First-principles data

wolframite indium niobate, p-type carriers by r²SCAN + spin-orbit coupling => 900 K Seebeck coefficient when doped to 1e+18 carriers per cubic centimeter 865 uV/K, 900 K Seebeck coefficient when doped to 1e+19 carriers per cubic centimeter 667 uV/K, 900 K Seebeck coefficient when doped to 1e+20 carriers per cubic centimeter 469 uV/K, 900 K Seebeck coefficient when doped to 1e+21 carriers per cubic centimeter 273 uV/K
Cu2SnTe3(010) (Imm2) deposited on AgInS2(101) (I-42d), fit 2 by r²SCAN+rVV10 => shortest film–substrate distance 2.16 angstrom, interface dipole (ID) -0.796 eV
WTeSe [P-6m2], at 600 K by r²SCAN+rVV10 => a-axis phonon thermal conductivity κph 16 W m-1 K-1, lattice thermal conductivity along [010] 16 W m-1 K-1, lattice thermal conductivity along [001] 0.64 W m-1 K-1
amorphous Si47N25H19C9 at 2.020 g/cm³ by r²SCAN+rVV10 (remark: a learned potential made the glass) => Young's modulus E 95.853 GPa, bond length averaged over all bonds 1.940 angstrom, formation energy relative to the pure elements -0.333 eV/atom, pressure (p) -2.978 GPa
Pu3AsO3 [R-3] by DFT (r2SCAN) => Pu–O nearest-neighbor distance 2.33 angstrom, Pu–As nearest-neighbor distance 2.99 angstrom
SnB2O3F2 (11-23) [P31m] by r²SCAN+rVV10 => E_surf 0.77 J m-2
cubic dysprosium oxide, Al interstitial (Al_i) by DD-RSH-CAM => ZPL position for hole capture by a center of charge +2 5.25 eV, relaxation energy for hole capture in charge state +2 1.17 eV, ⟨ħω⟩ (h⁺ capture, initial q = +2) 49 meV, lower bound to the Huang-Rhys S factor for hole capture at a centre in charge state +2 23.6, classical barrier height Eb for nonradiative h⁺ capture at q = +2 3.57 eV, free-to-bound emission peak (radiative hole capture, initial q = +2) 4.08 eV
CsCeCuS3 [Cmcm], electron carriers by r²SCAN + spin-orbit coupling (remark: The undoped crystal's own electrons and holes change the coefficient by 10 μV/K or more up to 10¹⁹ per cm³ at 600 K and up to 10²⁰ at 900 K, and the second set's often at heavier doping and lower temperature too. Those values, of which some even have their sign reversed, hang on the gap, and on giving electrons and holes the same relaxation time. r2SCAN usually makes a gap too narrow; The electrons are so heavy that they may hop rather than move in bands, which the calculation assumes) => 900 K Seebeck coefficient when doped to 1e+18 carriers per cubic centimeter 438 uV/K, 900 K Seebeck coefficient when doped to 1e+19 carriers per cubic centimeter 419 uV/K, 900 K Seebeck coefficient when doped to 1e+21 carriers per cubic centimeter -316 uV/K
palladium sulfate [P42/m] by DFT (r2SCAN) => K/G 2.11, speed of sound (longitudinal) 3.67 km/s, transverse elastic wave velocity vt 1.98 km/s, average sound velocity 2.21 km/s, TD 275 K, minimum lattice thermal conductivity 0.74 W m-1 K-1
GaAl3Sb4 [P-43m] by r²SCAN+rVV10 => avg. Bader charge (Ga) 0.40 e, avg. Bader charge (Al) 1.81 e, avg. Bader charge (Sb) -1.46 e
Cr2Ni3Pt3 [Pmmm] by DFT (r2SCAN) => bulk modulus 200 GPa
KBaPb4 [F-43m] by DFT (r2SCAN) => 3p orbital population per K atom (occupied states) 6.0, centre of gravity of the occupied K 3p states with respect to the Fermi energy -15.30 eV, 5p orbital population per Ba atom (occupied states) 6.0, centre of gravity of the occupied Ba 5p states with respect to the Fermi energy -14.40 eV, 6s orbital population per Pb atom (occupied states) 1.8, centre of gravity of the occupied Pb 6s states with respect to the Fermi energy -8.18 eV
calcium ferrite-type magnesium aluminate, Al interstitial (Al_i) by r²SCAN with HSE06 band edges (remark: further charges may be stable) => number of unpaired electrons in the +3 charge state 0.00, number of unpaired electrons in the +2 charge state 1, number of unpaired electrons in the +1 charge state 0.00
SnGeSi4 [P3m1], +0.8% uniaxial deformation along [0001] by DFT (r2SCAN) => atomic volume 22.9 Å3/atom
Na3ScPu2Se6 [C2/m] by r²SCAN+rVV10 => b-axis hole mass mh,b 0.30 m₀, effective mass of holes at 4° to the a-axis 0.78 m₀, hole effective mass at 4° from the normal to the ab plane 6.2 m₀
Lu2ZnC [P63/mmc] by DFT (PBEsol) => lowest zone-centre optic mode frequency (negative when imaginary) 27.17 cm⁻¹
ScZnRhO4 [Imma], +1.5% biaxial strain in the (100) plane by DFT (r2SCAN) => elastic strain energy 4.119 meV/atom, average in-plane normal stress (+ tensile, − compressive) 3.870 GPa
Sr2USe4 [Pbam] by r²SCAN+rVV10 => effective electron mass in the c direction 2.4 m₀, conduction-band effective mass along a 4.7 m₀, electron effective mass along b 25 m₀
La2Mn2O3Se2 (103) [I4/mmm], outermost layer Se, subsurface O, from the bulk band edges by hybrid DFT (HSE06) => E_vac − E_VBM 4.78 eV
Mn2PaO6 [I4/mmm] by r²SCAN+U => atomic volume 10.7 Å3/atom
Mn2Pd8In [C2/m] by DFT (r2SCAN) => 3d orbital population per Mn atom (occupied states) 5.4, centre of gravity of the occupied Mn 3d states with respect to the Fermi energy -3.19 eV, 4d orbital population per Pd atom (occupied states) 9.4, centre of gravity of the occupied Pd 4d states with respect to the Fermi energy -2.68 eV, 5s orbital population per In atom (occupied states) 1.1, centre of gravity of the occupied In 5s states with respect to the Fermi energy -6.31 eV
CsNaTiO3 [Cmcm], Ti-on-Na antisite (Ti_Na) by r²SCAN with HSE06 band edges => number of unpaired electrons in the +3 charge state 0.00, number of unpaired electrons in the +2 charge state 1, number of unpaired electrons in the +1 charge state 2, number of unpaired electrons in the 0 charge state 3, number of unpaired electrons in the -1 charge state 2
AuInSe2 [P-1] by hybrid DFT (HSE06) => calculated E_gap 1.58 eV
interface between Zn(0001) and HfSi(111) by r²SCAN+rVV10 => W_sep 2.05 J m-2, equilibrium contact angle 0 degrees, interlayer distance at the interface 1.57 angstrom
TiNi4Zn2Ge [P4/mmm] by AM05 => atomic volume 12.0 Å3/atom
InGaSb2 [P4/mmm], +3% uniaxial deformation along [110] by PET-OMat-S (machine-learned potential) => atomic volume 27.3 Å3/atom
Fm-3m Al(110) on Fm-3m CdO(100), fit 2 by r²SCAN+rVV10 with HSE06 band edges (remark: this method failed a lab check: a barrier's change between two metals on one substrate) => n-type Schottky barrier height -1.26 eV, p-type Schottky barrier height 2.14 eV
La2ThPN5 [I4/mcm] by DFT (r2SCAN) => valence-band separation Ev1 − Ev2 0.00 eV
Ag2Ga3 [P-3m1] by DFT (r2SCAN) (remark: elastically unstable) => elastic constant C11 78.9 GPa, elastic constant C12 82.0 GPa, elastic constant C13 57.7 GPa, elastic constant C33 83.0 GPa, elastic constant C44 -2.3 GPa, elastic constant C14 -6.1 GPa
BaWO3(SeO3) [P21/c] by DFT (r2SCAN) => selenium electric field gradient (Vzz) -35.5 ×10²¹ V/m², η of the EFG at Se 0.03
CaHgTi2O6 [Ama2] by r²SCANh => formation energy from the elements -2.80 eV/atom
Cd3PtO2(BO3)2 [C2/m] by DFT (r2SCAN) => electron effective mass along b 3.3 m₀, effective electron mass in the c direction 11 m₀